According to r2SCAN, Sr2Al7 (P-3m1) has a per-atom electron population of the occupied Al(3p) states of 2.3 and an Al 3p-band center vs. EF (occupied states) of -3.02 eV. According to r2SCAN+rVV10 with HSE06 band edges, the point defect V_Se in K2GeSe3 (P-1) (Wyckoff site 2i, x = 0.37, y = 0.81, z = 0.92) (remark: further charges may be stable) has a trap level Et − Ev (+2/+1) of 0.20 eV, a trap depth Ec − Et (+2/+1) of 2.47 eV, a trap level Et − Ev (+1/0) of 0.66 eV and a trap depth Ec − Et (+1/0) of 2.01 eV. According to r2SCAN, Hf5Ru4Ir (P4/mmm) has a ⟨q_Bader⟩(Hf) of 1.61 e, a ⟨q_Bader⟩(Ru) of -1.56 e and a ⟨q_Bader⟩(Ir) of -1.84 e. According to r2SCAN, Ca3Ni7Pd2 intermetallic (R-3m) has a net spin moment of 0.23 μ_B/atom. According to r2SCAN+rVV10, C10H8HgI2N2S2 (C2/c) has a ⟨q_Bader⟩(N) of -1.32 e, a ⟨q_Bader⟩(H) of 0.09 e, a ⟨q_Bader⟩(Hg) of 0.59 e, a ⟨q_Bader⟩(C) of 0.18 e, a ⟨q_Bader⟩(S) of 0.10 e and a ⟨q_Bader⟩(I) of -0.36 e. According to r2SCAN+U, monoclinic titanium(II) oxide (600 K) has a cutoff frequency for 50% of the phonon heat transport in 100 nm grains of 130 cm-1 and a cutoff frequency for 90% of the phonon heat transport in 100 nm grains of 262 cm-1. According to r2SCAN+SOC, WFeNi14 intermetallic (P4/mmm) has a spin part of the magnetisation of 0.71 T. According to HSE06+SOC, CaCdPb intermetallic (P-62m) has an undoped thermopower S at 300 K with relaxation time inversely proportional to the DOS of -28 uV/K, an undoped thermopower S at 600 K with relaxation time inversely proportional to the DOS of -22 uV/K and an undoped thermopower S at 900 K with relaxation time inversely proportional to the DOS of -14 uV/K. At the r2SCAN level, TaCoNi2 intermetallic (Pmmn) shows a volume per atom of 12.1 Å³ per atom. According to r2SCAN, KRa2IO6 (Fm-3m) has an electron effective mass m* of 0.48 m_e. According to r2SCAN, Li2AgSiF8 (Cmmm) has a m*h,b of 1.1 m_e and a mh* along c of 29 m_e. According to r2SCAN+rVV10, SbPoCl (P63mc) has an in-plane electron effective mass m*ab of 0.11 m_e and an electron effective mass along c of 0.20 m_e. According to PBEsol, Na2SeS (P63mc) ((10-10)-plane biaxial strain: +0.8%) has a theoretical minimum direct band gap of 0.681 eV. According to r2SCAN+rVV10 with HSE06 band edges, the point defect Se_Te in Cu2Al2Te3Se (C2) (4c site at fractional coordinates (0.25, 0.74, 0.76), growth optimized for forming this defect) has an E_form (EF at midgap) of 0.05 eV. At the PBEsol level, CaSn3O4 (P-62c) shows a lowest optical-branch frequency at the BZ center (negative for an imaginary mode) of -185.4 cm-1, an ε∞ (isotropic average) of 7.285 and a long-wavelength index of refraction (isotropic average) of 2.699. At the r2SCAN+rVV10 level, Al2SbTe4 (P4/nnc) shows a ⟨q_Bader⟩(Al) of 1.98 e, a ⟨q_Bader⟩(Sb) of 0.50 e and a ⟨q_Bader⟩(Te) of -1.11 e.